Simulation summary

When IrAl2O6 (space group Pnnm, no. 58) is calculated with r2SCAN meta-GGA, the B0 is 167 GPa.